Calculated properties

crystal & symmetry & functional & permittivity at 633 nm (ε1) & permittivity at 633 nm (ε2) \\
\hline
tetragonal CeRhSi3 & I4mm & r2SCAN & -0.45 & 25 \\